Computed values

According to r²SCAN, NbRh2Pt [P4/mmm] has a nearest neighbours (Nb–Rh) of 2.75 Å and a nearest neighbours (Rh–Pt) of 2.75 Å. At the r²SCAN level, YbYAl6(BO3)8 [R32] shows a nearest neighbours (B–O) of 1.37 Å, a nearest neighbours (Al–O) of 1.86 Å, a nearest neighbours (Yb–O) of 2.30 Å and a nearest neighbours (Y–O) of 2.32 Å. At the r²SCAN level, MnFeIrAl [F-43m] shows a nearest neighbours (Fe–Al) of 2.58 Å, a nearest neighbours (Mn–Fe) of 2.58 Å and a nearest neighbours (Mn–Ir) of 2.58 Å. At the r²SCAN+rVV10 level, AgZn2InTe4 [I-42m] shows a nearest neighbours (Zn–Te) of 2.65 Å, a nearest neighbours (Ag–Te) of 2.75 Å and a nearest neighbours (In–Te) of 2.79 Å. According to r²SCAN, MgSc6Se8 [Fm-3m] has a nearest neighbours (Mg–Se) of 2.71 Å and a nearest neighbours (Sc–Se) of 2.72 Å. According to r²SCAN, Y3Ge6N11 [P4bm] has a nearest neighbours (Ge–N) of 1.78 Å and a nearest neighbours (Y–N) of 2.31 Å. According to r²SCAN, Ca2Zn4Ga3Ge [P-4m2] has a nearest neighbours (Zn–Ga) of 2.45 Å, a nearest neighbours (Zn–Ge) of 2.59 Å and a nearest neighbours (Ca–Ga) of 3.18 Å. At the r²SCAN level, Y13Ru2 [P-1] shows a nearest neighbours (Y–Ru) of 2.70 Å and a nearest neighbours (Y–Y) of 3.56 Å. According to r²SCAN, LaCF [C2/m] has a nearest neighbours (C–C) of 1.33 Å, a nearest neighbours (La–C) of 2.48 Å and a nearest neighbours (La–F) of 2.53 Å. According to r²SCAN+rVV10, Rb2Ag2CaBr6 [C2/m] has a nearest neighbours (Ag–Br) of 2.56 Å, a nearest neighbours (Ca–Br) of 2.86 Å and a nearest neighbours (Rb–Br) of 3.40 Å. At the r²SCAN+rVV10 level, C14H11N3O2 [P-1] shows a nearest neighbours (C–H) of 1.08 Å, a nearest neighbours (O–N) of 1.23 Å and a nearest neighbours (C–N) of 1.31 Å. According to r²SCAN, AgAuSe [C2/m] has a nearest neighbours (Au–Se) of 2.46 Å and a nearest neighbours (Ag–Se) of 2.69 Å. According to r²SCAN, Sc2TiIr5B2 [P4/mbm] has a nearest neighbours (Ir–B) of 2.22 Å, a nearest neighbours (Ti–Ir) of 2.64 Å and a nearest neighbours (Sc–B) of 2.68 Å. At the r²SCAN+rVV10 level, C16H12Cl2CuN2O6 [P-1] shows a nearest neighbours (C–Cl) of 1.74 Å and a nearest neighbours (Cu–O) of 1.91 Å. According to r²SCAN, α-FeP4 [P21/c] has a nearest neighbours (Fe–P) of 2.16 Å and a nearest neighbours (P–P) of 2.17 Å. According to r²SCAN, RaFeN3 [Cmcm] has a nearest neighbours (N–N) of 1.23 Å, a nearest neighbours (Fe–N) of 1.83 Å and a nearest neighbours (Ra–N) of 3.02 Å.